Formula & Symmetry & Functional & Result \\
\hline
AgGaSe$_{2}$ (silver gallium diselenide) & P$\bar{4}$m2 & PBEsol & unit cell volume (4 atoms) 97.82 Å³ \\
RuPt$_{4}$ & R$\bar{3}$m & HISS & unit cell volume (hexagonal axes, 15 atoms) 219.2 Å³ \\
LaRuSi & P4/nmm & r2SCAN & unit cell volume (Z = 2) 129.7 Å³ \\
Co$_{2}$Pd$_{3}$PtNi$_{2}$ & Amm2 & PET-OMat-S (machine-learned potential) & conventional cell volume (16 atoms) 212.0 Å³ \\
La$_{3}$Al$_{2}$N$_{3}$ & I4/mmm & r2SCAN & unit cell volume 292.5 Å³; number of formula units Z 2 \\
GeSi7C8 & Pm & PET-OMAD-S+D3(BJ) (machine-learned potential) & volume of the unit cell 165.6 Å³; number of formula units Z 1 \\
Pd$_{3}$AgGe & P4/nmm & r2SCAN & volume of the unit cell (Z = 2) 162.5 Å³ \\
Ti4WCo3 & P4/mmm & EAM (force field) & volume of the unit cell (8 atoms) 119.5 Å³ \\
RhCuAl$_{4}$ & R$\bar{3}$m & LDA & cell volume V (hexagonal axes, Z = 3) 283.7 Å³ \\
Sb$_{2}$O$_{3}$ (diantimony trioxide) & Fdd2 & LDA & cell volume (Z = 8) 864.5 Å³ \\
Cu$_{2}$GeO$_{4}$ & C2/m & r²SCAN+U & cell volume (Z = 2) 149.2 Å³; volume per atom 10.66 Å³ \\
corundum-type vanadium trioxide & - & r²SCANh & conventional cell volume (hexagonal axes, Z = 6) 300.9 Å³ \\